{"compound": "monoclinic dicalcium silicate", "space_group": "P2_1/c", "system": "for T = 600 K", "method": "r2SCAN", "frequency ω at which the normalized cumulative κL reaches 50% [cm⁻¹]": 73, "frequency ω at which the normalized cumulative κL reaches 90% [cm⁻¹]": 258}
{"compound": "cubic Ce3Cu3Sb4", "space_group": "I-43d", "system": "for T = 600 K", "method": "r2SCAN", "frequency ω at which the normalized cumulative κL reaches 50% [cm⁻¹]": 47, "frequency ω at which the normalized cumulative κL reaches 90% [cm⁻¹]": 111}
{"compound": "ScSiTe3", "space_group": "P-31m", "system": "at 300 K", "method": "r2SCAN+rVV10", "frequency ω at which the normalized cumulative κL reaches 50% [cm⁻¹]": 38, "frequency ω at which the normalized cumulative κL reaches 90% [cm⁻¹]": 70}
{"compound": "GdRuO4", "space_group": "P-1", "system": "at 600 K", "method": "r2SCAN", "frequency ω at which the normalized cumulative κL reaches 50% [cm⁻¹]": 58, "frequency ω at which the normalized cumulative κL reaches 90% [cm⁻¹]": 227}
{"compound": "CuMnTeO6", "space_group": "P42nm", "system": "at 300 K", "method": "r2SCAN+U", "frequency ω at which the normalized cumulative κL reaches 50% [cm⁻¹]": 96, "frequency ω at which the normalized cumulative κL reaches 90% [cm⁻¹]": 224}
{"compound": "tetragonal BaB2C2", "space_group": "I4/mcm", "system": "for T = 300 K", "method": "r2SCAN", "frequency ω at which the normalized cumulative κL reaches 50% [cm⁻¹]": 260, "frequency ω at which the normalized cumulative κL reaches 90% [cm⁻¹]": 603}
{"compound": "monoclinic CuAuF6", "space_group": "P2_1/c", "system": "for T = 300 K", "method": "r2SCAN", "frequency ω at which the normalized cumulative κL reaches 50% [cm⁻¹]": 53, "frequency ω at which the normalized cumulative κL reaches 90% [cm⁻¹]": 244}
{"compound": "orthorhombic TbMoB4", "space_group": "Pbam", "system": "for T = 300 K", "method": "r2SCAN", "frequency ω at which the normalized cumulative κL reaches 50% [cm⁻¹]": 83, "frequency ω at which the normalized cumulative κL reaches 90% [cm⁻¹]": 140}
{"compound": "ilmenite-type CoMnO3", "system": "for T = 600 K", "method": "r2SCAN+U", "frequency ω at which the normalized cumulative κL reaches 50% [cm⁻¹]": 95, "frequency ω at which the normalized cumulative κL reaches 90% [cm⁻¹]": 221}
{"compound": "orthorhombic Tb3NS3", "space_group": "Pnma", "system": "for T = 300 K", "method": "r2SCAN", "frequency ω at which the normalized cumulative κL reaches 50% [cm⁻¹]": 47, "frequency ω at which the normalized cumulative κL reaches 90% [cm⁻¹]": 137}
{"compound": "hexagonal zirconium monoxide", "system": "for T = 300 K", "method": "r2SCAN", "frequency ω at which the normalized cumulative κL reaches 50% [cm⁻¹]": 120, "frequency ω at which the normalized cumulative κL reaches 90% [cm⁻¹]": 211}
{"compound": "tetragonal ordered ZnGe0.5Si0.5N2", "space_group": "I-4", "system": "for T = 600 K", "method": "r2SCAN", "frequency ω at which the normalized cumulative κL reaches 50% [cm⁻¹]": 76, "frequency ω at which the normalized cumulative κL reaches 90% [cm⁻¹]": 136}